DFT results

According to r2SCAN, Ca2Ir2Sn (Immm) has an interband contribution to ε2 at 0.5 eV of 21, an interband contribution to ε2 at 0.75 eV of 13, an interband contribution to ε2 at 1 eV of 15, an interband contribution to ε2 at 1.25 eV of 13, an interband contribution to ε2 at 1.5 eV of 14 and an interband contribution to ε2 at 2 eV of 16.

According to r2SCAN+rVV10, BiSbI6 (C2, monoclinic) has a me* of 0.78 mₑ.

At the r2SCAN+rVV10 level, tetragonal MoO2(100)/cubic HfO2(110) (remark: this method failed a lab check: work of separation) shows a work of interfacial separation of 1.68 J/m^2.

At the r2SCAN level, Ca2Cu3Al9 (C2/c, monoclinic) shows an electronic density of states at the Fermi level N(EF) of 0.38 per eV per atom.

At the PBEsol with spin–orbit coupling level, omega-Hf shows a critical temperature Tc (Coulomb pseudopotential μ* = 0.10) of 0.66 K and a critical temperature Tc (Coulomb pseudopotential μ* = 0.16) of 0.11 K.

According to r2SCAN, HoGa3 (R-3m, rhombohedral) has a 5d-projected electron count per Ho site in the occupied bands of 2.5, a mean energy of the filled holmium 5d states measured from the Fermi level of -2.75 eV, a 4s-projected electron count per Ga site in the occupied bands of 1.1, a mean energy of the filled gallium 4s states measured from the Fermi level of -6.23 eV, a 4p-projected electron count per Ga site in the occupied bands of 2.0 and a mean energy of the filled gallium 4p states measured from the Fermi level of -3.46 eV.

According to revTPSS, L10 MnPt has a formation energy per atom of -0.5 eV/atom.

According to r2SCAN+rVV10, Rb2ReBr2Cl4 (I4/mmm) has a magnitude of the Re quadrupole coupling constant of 343 MHz, a position of the highest-frequency peak in the rhenium NQR spectrum of 103 MHz, a principal EFG component Vzz at the Br site of 31.3 ×10²¹ V/m², a ηQ(Br) of 0.00, a magnitude of the Br quadrupole coupling constant of 234 MHz and a position of the highest-frequency peak in the bromine NQR spectrum of 117 MHz.

According to r2SCAN, O-site C neighboring O-site F (C_O–F_O) in c-In2O3 (remark: C_O–F_O(+7) may not be converged) has a metastable (6+/7+) thermodynamic transition level above the valence band edge of 0.20 eV.

According to r2SCAN, TiTaCu5Pt (Pmm2) (-3.6% biaxial strain in the (001) plane, other dimensions held) has an average nearest-neighbour interatomic distance of 2.556 Å, a min. Ta–1NN distance of 2.578 Å and a distance from Ta to its farthest first-shell neighbor of 2.732 Å.

According to r2SCAN with spin–orbit coupling, holes in YPtGe2 (Immm, orthorhombic) (remark: The undoped crystal's own electrons and holes change the coefficient by 10 μV/K or more up to 10²¹ per cm³ at 300 K, up to 10²¹ at 600 K and up to 10²¹ at 900 K, and the second set's often at heavier doping and lower temperature too. Those values hang on the overlap, and on giving electrons and holes the same relaxation time. HSE06 gives these bands no gap) has a 600 K Seebeck coefficient when doped to 1e+18 carriers per cubic centimeter of 5 uV/K, a 600 K Seebeck coefficient when doped to 1e+19 carriers per cubic centimeter of 5 uV/K, a 600 K Seebeck coefficient when doped to 1e+20 carriers per cubic centimeter of 5 uV/K and a 600 K Seebeck coefficient when doped to 1e+21 carriers per cubic centimeter of 8 uV/K.

According to r2SCAN+U, RhMoO4 (Cmmm, orthorhombic) has a calculated Eg of 0.0 eV.

According to r2SCAN+rVV10, melt-quenched amorphous Ta-Y-Si-O (cation ratio Ta:Y:Si = 52:37:11) (remark: a learned potential made the glass) has a harmonic phonon specific heat at 100 K of 0.148 J/g·K, a harmonic phonon specific heat at 150 K of 0.219 J/g·K, a harmonic phonon specific heat at 200 K of 0.274 J/g·K, a harmonic phonon specific heat at 250 K of 0.315 J/g·K, a harmonic phonon specific heat at 300 K of 0.346 J/g·K and a harmonic phonon specific heat at 400 K of 0.387 J/g·K.

According to r2SCAN, TlAlSi3O8 (P-1, triclinic) has a distance to the convex hull of 0.0 meV atom⁻¹, an atomisation energy per atom of 6.13 eV/atom, a ρ of 3.94 g/cm^3 and an E_form (SOC) of -2.853 eV/atom.

According to DD-RSH-CAM, an O self-interstitial (O_i) in delta′-SrSiO3 (remark: further charges may be stable) has a (1−/0) thermodynamic transition level above the valence band edge of 4.47 eV, a (1−/0) thermodynamic transition level below the conduction band edge of 4.29 eV, a (2−/1−) thermodynamic transition level above the valence band edge of 4.86 eV and a (2−/1−) thermodynamic transition level below the conduction band edge of 3.90 eV.

According to PBEsol, the Ir2Sb3(10-10) surface (P6_3/mmc, hexagonal) has a work function Φ of 4.4 eV.